| Compound | Symmetry | Case | Theory | Remark | Result | observed |
|---|---|---|---|---|---|---|
| zinc blende InP | - | strained +2.25% in shear between [001] and [110] | GLLB-SC | - | directionally averaged hole effective mass (harmonic mean) 0.190 m_0 | unstrained InP (F-43m): hole mass = 0.6 m_e (300 K) |
| RbNaCuP | P21/m | - | hybrid DFT (HSE06) | - | directionally averaged hole effective mass (harmonic mean) 1.362 m_0 | - |
| K2PtS2 | Cmc21 | - | DFT (r2SCAN) | doubtful | directionally averaged hole effective mass (harmonic mean) 1.972 m_0 | - |
| Cs2ThCl4I2 | C2/m | - | DFT (r2SCAN) | doubtful | directionally averaged hole effective mass (harmonic mean) 4.851 m_0 | - |
| KBaSb | P-62m | - | AM05 | - | directionally averaged hole effective mass (harmonic mean) 0.247 m_0; shear modulus (VRH average) 13.45 GPa; Young's modulus (Voigt–Reuss–Hill average) 33.96 GPa; C11 39.87 GPa; C12 15.98 GPa | - |
| Cs2Ag2TiSe4 | C222 | - | DFT (PBEsol) | - | directionally averaged hole effective mass (harmonic mean) 0.728 m_0; shear modulus (VRH average) 14.44 GPa; Young's modulus (Voigt–Reuss–Hill average) 36.42 GPa; Hill-averaged Poisson ratio 0.261; longitudinal sound velocity v_l (polycrystalline) 2.899 km/s | - |
| C4O2Se4 | P21/c | biaxially strained by +1.5% in the (010) plane, cell otherwise fixed | EV93 | - | directionally averaged hole effective mass (harmonic mean) 4.609 m_0 | - |
| Li2BaSnO4 | I-42m | - | DFT (LDA) | doubtful | directionally averaged hole effective mass (harmonic mean) 1.308 m_0 | - |
| MgZn5SSe5 | Pm | - | DFT (r2SCAN) | - | directionally averaged hole effective mass (harmonic mean) 0.341 m_0 | - |
| Ca4MgTe5 | R-3m | - | DFT (PBEsol) | - | directionally averaged hole effective mass (harmonic mean) 0.342 m_0; shear modulus (VRH average) 25.45 GPa; Young's modulus (Voigt–Reuss–Hill average) 63.57 GPa; C11 73.27 GPa; C12 24.01 GPa | - |
| Ga5AlP5As | P3m1 | - | mTASK | - | directionally averaged hole effective mass (harmonic mean) 0.295 m_0 | - |
| ordered Ga0.2Al0.8P0.4As0.6 | R3m | - | DFT (r2SCAN) | - | directionally averaged hole effective mass (harmonic mean) 0.268 m_0 | - |
| NaLiSc2Te4 | I-4 | - | DFT (LDA) | - | directionally averaged hole effective mass (harmonic mean) 2.520 m_0 | - |
| ordered Na0.5Li0.5AgSrS2 | Cm | - | BEEF-vdW | - | directionally averaged hole effective mass (harmonic mean) 0.647 m_0; enthalpy of mixing ΔH_mix from the Cm end members NaLi3Sr2S4 and NaAg3Sr2S4 -3.643 meV/atom | - |
| MgZnSe2 | I-42d | - | mTASK | - | directionally averaged hole effective mass (harmonic mean) 0.526 m_0 | - |
| LuInGa2N4 | I-4 | - | DFT (r2SCAN) | - | directionally averaged hole effective mass (harmonic mean) 1.556 m_0 | - |
| Cs2H2Te | C2/c | biaxially strained by +2% in the (010) plane, cell otherwise fixed | DFT (r2SCAN) | doubtful | directionally averaged hole effective mass (harmonic mean) 2.538 m_0 | - |
| VPO5 | P4/nmm | sheet, 2 layers | rVV10 | - | directionally averaged hole effective mass (harmonic mean) 1.594 m_0 | - |
| ordered Zn0.5Hg0.5S | P3m1 | at 2 GPa | DFT (LDA) | - | directionally averaged hole effective mass (harmonic mean) 0.164 m_0 | - |
| Mg2ThS4 | Cmmm | - | DFT (r2SCAN) | - | directionally averaged hole effective mass (harmonic mean) 0.848 m_0 | - |
| C6H6In2I2Se4 | P-1 | at 1 GPa | rVV10 | doubtful | directionally averaged hole effective mass (harmonic mean) 1.214 m_0 | - |
| Ba2Cl3Br | P-3m1 | - | vdW-DF3-opt1 | - | directionally averaged hole effective mass (harmonic mean) 1.061 m_0 | - |
| ordered Mg0.25Zn0.5Cd0.25Te | Pm | - | DFT (r2SCAN) | - | directionally averaged hole effective mass (harmonic mean) 0.306 m_0; maximum zone-centre vibrational frequency of the computational cell 265.7 cm^-1; enthalpy of mixing ΔH_mix from the Amm2 end members MgZn3Te4 and MgCd3Te4 10.29 meV/atom | - |
| Au2N4TeSe | P1 | - | rev-vdW-DF2 | - | directionally averaged hole effective mass (harmonic mean) 1.800 m_0; shear modulus (VRH average) 3.56 GPa; Young's modulus (Voigt–Reuss–Hill average) 9.38 GPa; maximum zone-centre vibrational frequency of the computational cell 2412 cm^-1; enthalpy of mixing ΔH_mix from the P-1 end members AuN2Te and AuN2Se 1.139 meV/atom; Hill-averaged Poisson ratio 0.318 | - |